DFT results

monoclinic Ba3Sr2Si2N6 [#15] was studied in r2SCAN meta-GGA, where its isochoric specific heat at 298 K equals 0.348 J/(g K).
Within r2SCAN meta-GGA, orthorhombic BaAg2SiS4 [#23] is found to have an isochoric specific heat at 298 K of 0.353 J/(g K).
Within r2SCAN+rVV10, cubic Sr2AuBi [#225] is found to have an isochoric specific heat at 298 K of 0.169 J/(g K).
monoclinic CaSO4·2H2O [#15] was studied in r2SCAN+rVV10, where its isochoric specific heat at 298 K equals 0.993 J/(g K).
monoclinic CsAlBP2O8(OH) [#14] was studied in r2SCAN meta-GGA, where its isochoric specific heat at 298 K equals 0.582 J/(g K).
ScWN3 [P21/m] was studied in r2SCAN meta-GGA, where its isochoric specific heat at 298 K equals 0.327 J/(g K).
rhombohedral Ni2CoTeO6 [#146] was studied in r2SCAN+U, where its isochoric specific heat at 298 K equals 0.471 J/(g K).
trigonal Ca10(PO4)6Te [#147] was studied in r2SCAN meta-GGA, where its isochoric specific heat at 298 K equals 0.653 J/(g K).
Within r2SCAN+U, monoclinic Ba2Ni3O8 [#12] is found to have an isochoric specific heat at 298 K of 0.419 J/(g K).
orthorhombic ε-Ga2O3 was studied in r2SCAN meta-GGA, where its isochoric specific heat at 298 K equals 0.490 J/(g K).
Within r2SCAN+rVV10, Cd2ZnTe2Se [Cmc21] is found to have an isochoric specific heat at 298 K of 0.232 J/(g K).
V2O3(SeO4)2 [C2/c] was studied in r2SCAN meta-GGA, where its isochoric specific heat at 298 K equals 0.604 J/(g K).
Within r2SCAN+U, rhombohedral MnAl2TiO6 [#146] is found to have an isochoric specific heat at 298 K of 0.696 J/(g K).
NiS2O6F2 [P-3] was studied in r2SCAN+U+rVV10, where its isochoric specific heat at 298 K equals 0.692 J/(g K).
Within r2SCAN meta-GGA, Ca3GeO4Cl2 [Pnma] is found to have an isochoric specific heat at 298 K of 0.628 J/(g K).
Within r2SCAN meta-GGA, SmAsO4 [I41/a] is found to have an isochoric specific heat at 298 K of 0.379 J/(g K).
monoclinic K(HF)(H2PO4) [#14] was studied in r2SCAN meta-GGA, where its isochoric specific heat at 298 K equals 0.873 J/(g K).
cubic Ca6RuO8 [#225] was studied in r2SCAN meta-GGA, where its isochoric specific heat at 298 K equals 0.649 J/(g K).
monoclinic PdSiSeS2 [#12] was studied in r2SCAN+rVV10, where its isochoric specific heat at 298 K equals 0.389 J/(g K).
orthorhombic Gd7LuO12 [#24] was studied in r2SCAN meta-GGA, where its isochoric specific heat at 298 K equals 0.282 J/(g K).
monoclinic Rb2MoO2S2 [#15] was studied in r2SCAN+rVV10, where its isochoric specific heat at 298 K equals 0.413 J/(g K).
InP3O9 [Cc] was studied in r2SCAN meta-GGA, where its isochoric specific heat at 298 K equals 0.576 J/(g K).
SrMgSe2 [R-3m] was studied in r2SCAN+rVV10, where its isochoric specific heat at 298 K equals 0.354 J/(g K).
trigonal LiYMo3O8 [#156] was studied in r2SCAN+U, where its isochoric specific heat at 298 K equals 0.474 J/(g K).
NbO2F [Cc] was studied in r2SCAN meta-GGA, where its isochoric specific heat at 298 K equals 0.544 J/(g K).
Within r2SCAN meta-GGA, DyTaO4 [P2/c] is found to have an isochoric specific heat at 298 K of 0.278 J/(g K).
Within r2SCAN meta-GGA, cubic Li4TlF7 [#216] is found to have an isochoric specific heat at 298 K of 0.663 J/(g K).
K2Hf2O5 [Pnna] was studied in r2SCAN meta-GGA, where its isochoric specific heat at 298 K equals 0.357 J/(g K).
Within r2SCAN+U, monoclinic YCrW2O8 [#13] is found to have an isochoric specific heat at 298 K of 0.353 J/(g K).
RbMgScBr6 [P-31c] was studied in r2SCAN+rVV10, where its isochoric specific heat at 298 K equals 0.340 J/(g K).
monoclinic LiCa2SiN3 [#14] was studied in r2SCAN meta-GGA, where its isochoric specific heat at 298 K equals 0.803 J/(g K).
rhombohedral NaCeSe2 [#166] was studied in r2SCAN+rVV10, where its isochoric specific heat at 298 K equals 0.301 J/(g K).